DFT results

compound  symmetry  experiment  method  isotropic shear modulus [GPa]  tensile modulus (isotropic) [GPa]  isotropic Poisson's ratio  elastic stiffness c11 [GPa]  elastic stiffness c12 [GPa]  elastic stiffness c13 [GPa]
Ti3SiC2  P63/mmc  shear modulus 139 GPa, Young's modulus 339 GPa, Poisson's ratio 0.2 (298 K)  revTPSS  151  359  0.192  381  89.7  109
zinc-blende ZnTe  -  shear modulus 23.5 GPa, Young's modulus 60 GPa (polycrystal, 298 K), Poisson's ratio 0.31, C11 71.3 GPa (300 K), C12 40.7 GPa (cubic)  optB88-vdW  21.7  56.1  0.291  63.5  35.5  35.5